When CoNbTi₄ (space group P4/mmm) is calculated with PET-OMat-S (machine-learned potential), the unit cell volume (6 atoms) is 96.24 Å³. We ran r2SCAN on Si (space group Pm-3m) and found that its unit-cell volume is 16.12 Å³ and its number of atoms in the cell is 1. When SnSi (space group Amm2) is calculated with r2SCAN, the conventional cell volume (8 atoms) is 217.2 Å³. When zinc hexafluorostannate (space group R-3) is calculated with r2SCAN, the cell volume (hexagonal axes) is 318.7 Å³, the number of formula units Z is 3 and the volume per atom is 13.28 Å³. When IrLiS₂ (space group P-3m1) is calculated with TM, the volume of the conventional unit cell is 61.97 Å³ and the number of formula units Z is 1. We ran r2SCAN+rVV10 on BaSbO2(OH)3 (space group P-1) and found that its volume of the conventional unit cell is 223.2 Å³ and its number of formula units Z is 2. When ZnYCsSe₃ (space group Cmcm) is calculated with PBEsol, the volume of the conventional unit cell (Z = 4) is 700.1 Å³. We ran WC on Mg₈Si₃Ge (space group Pm-3m) and found that its conventional cell volume is 257.9 Å³ and its number of formula units Z is 1.